Calculated properties

Fe2Ge (I4/mmm)
functional: r2SCAN
average atomic basin volume of iron from Bader analysis: 11.5 Å3
average atomic basin volume of germanium from Bader analysis: 15.0 Å3

CuTi4S8 (R-3m, #166)
functional: r2SCAN
average atomic basin volume of copper from Bader analysis: 11.6 Å3
average atomic basin volume of titanium from Bader analysis: 8.8 Å3
average atomic basin volume of sulfur from Bader analysis: 24.5 Å3

Sc3Ir7P4 (C2/m)
functional: r2SCAN
average atomic basin volume of scandium from Bader analysis: 9.9 Å3
average atomic basin volume of iridium from Bader analysis: 17.9 Å3
average atomic basin volume of phosphorus from Bader analysis: 13.3 Å3

Cr2Pt5Al (Pbam, #55)
functional: r2SCAN
average atomic basin volume of chromium from Bader analysis: 9.6 Å3
average atomic basin volume of platinum from Bader analysis: 18.6 Å3
average atomic basin volume of aluminum from Bader analysis: 5.0 Å3

C12H9BrN2 (P-1)
functional: r2SCAN+rVV10
average atomic basin volume of carbon from Bader analysis: 10.1 Å3
average atomic basin volume of hydrogen from Bader analysis: 6.0 Å3
average atomic basin volume of nitrogen from Bader analysis: 14.1 Å3
average atomic basin volume of bromine from Bader analysis: 42.4 Å3

TiTaMn2 (P4/mmm, #123)
functional: r2SCAN
average atomic basin volume of titanium from Bader analysis: 9.7 Å3
average atomic basin volume of tantalum from Bader analysis: 15.2 Å3
average atomic basin volume of manganese from Bader analysis: 14.9 Å3

MnTa2NbS8 (Pmm2, #25)
functional: r2SCAN+rVV10
average atomic basin volume of manganese from Bader analysis: 9.8 Å3
average atomic basin volume of tantalum from Bader analysis: 12.3 Å3
average atomic basin volume of niobium from Bader analysis: 12.4 Å3
average atomic basin volume of sulfur from Bader analysis: 22.8 Å3

LuNiPb (P-62m, #189)
functional: r2SCAN
average atomic basin volume of lutetium from Bader analysis: 15.3 Å3
average atomic basin volume of nickel from Bader analysis: 18.3 Å3
average atomic basin volume of lead from Bader analysis: 25.7 Å3

ScHfRh (P4/nmm, #129)
functional: r2SCAN
average atomic basin volume of scandium from Bader analysis: 14.1 Å3
average atomic basin volume of hafnium from Bader analysis: 16.5 Å3
average atomic basin volume of rhodium from Bader analysis: 25.0 Å3

Fe3CoPd4 (C2/m, #12)
functional: r2SCAN
average atomic basin volume of iron from Bader analysis: 11.0 Å3
average atomic basin volume of cobalt from Bader analysis: 11.4 Å3
average atomic basin volume of palladium from Bader analysis: 16.1 Å3

V3O4F2 (P-1, #2)
functional: r2SCAN+U
average atomic basin volume of vanadium from Bader analysis: 7.7 Å3
average atomic basin volume of oxygen from Bader analysis: 12.4 Å3
average atomic basin volume of fluorine from Bader analysis: 11.4 Å3

calcium lanthanum sulphide (Pnma, #62)
functional: r2SCAN+rVV10
average atomic basin volume of calcium from Bader analysis: 14.5 Å3
average atomic basin volume of lanthanum from Bader analysis: 21.1 Å3
average atomic basin volume of sulfur from Bader analysis: 32.6 Å3

SrSb2Se4 (Cmcm, #63)
functional: r2SCAN+rVV10
average atomic basin volume of strontium from Bader analysis: 19.9 Å3
average atomic basin volume of antimony from Bader analysis: 21.9 Å3
average atomic basin volume of selenium from Bader analysis: 32.7 Å3

K2In3Cl8 (C2/m, #12)
functional: r2SCAN+rVV10
average atomic basin volume of potassium from Bader analysis: 21.4 Å3
average atomic basin volume of indium from Bader analysis: 21.3 Å3
average atomic basin volume of chlorine from Bader analysis: 32.0 Å3

ordered Sr0.5Ca0.5Ag (Pmma, #51)
functional: r2SCAN
average atomic basin volume of strontium from Bader analysis: 22.4 Å3
average atomic basin volume of calcium from Bader analysis: 17.3 Å3
average atomic basin volume of silver from Bader analysis: 38.7 Å3

CuNiSe4 (P21/c, #14)
functional: r2SCAN
average atomic basin volume of copper from Bader analysis: 12.1 Å3
average atomic basin volume of nickel from Bader analysis: 11.6 Å3
average atomic basin volume of selenium from Bader analysis: 22.0 Å3

Pa2NHSe2 (Ibam, #72)
functional: r2SCAN
average atomic basin volume of protactinium from Bader analysis: 18.9 Å3
average atomic basin volume of nitrogen from Bader analysis: 11.6 Å3
average atomic basin volume of hydrogen from Bader analysis: 7.3 Å3
average atomic basin volume of selenium from Bader analysis: 25.6 Å3

Mn2Si (P-62m, #189)
functional: r2SCAN
average atomic basin volume of manganese from Bader analysis: 11.7 Å3
average atomic basin volume of silicon from Bader analysis: 15.6 Å3

Na2ZrBr6 (R-3, #148)
functional: r2SCAN+rVV10
average atomic basin volume of sodium from Bader analysis: 9.4 Å3
average atomic basin volume of zirconium from Bader analysis: 12.7 Å3
average atomic basin volume of bromine from Bader analysis: 39.3 Å3

Pa2AgAl3 (P63/mmc, #194)
functional: r2SCAN
average atomic basin volume of protactinium from Bader analysis: 24.2 Å3
average atomic basin volume of silver from Bader analysis: 23.9 Å3
average atomic basin volume of aluminum from Bader analysis: 15.7 Å3

Mn3Rh4Sb (I4/mmm, #139)
functional: r2SCAN
average atomic basin volume of manganese from Bader analysis: 10.6 Å3
average atomic basin volume of rhodium from Bader analysis: 17.4 Å3
average atomic basin volume of antimony from Bader analysis: 16.1 Å3

SrCuGa (P213, #198)
functional: r2SCAN
average atomic basin volume of strontium from Bader analysis: 21.3 Å3
average atomic basin volume of copper from Bader analysis: 23.2 Å3
average atomic basin volume of gallium from Bader analysis: 26.3 Å3

LaYIrGa (Amm2, #38)
functional: r2SCAN
average atomic basin volume of lanthanum from Bader analysis: 23.7 Å3
average atomic basin volume of yttrium from Bader analysis: 17.2 Å3
average atomic basin volume of iridium from Bader analysis: 31.5 Å3
average atomic basin volume of gallium from Bader analysis: 24.5 Å3

Y4GaTe3 (P2/c, #13)
functional: r2SCAN+rVV10
average atomic basin volume of yttrium from Bader analysis: 17.2 Å3
average atomic basin volume of gallium from Bader analysis: 36.3 Å3
average atomic basin volume of tellurium from Bader analysis: 40.9 Å3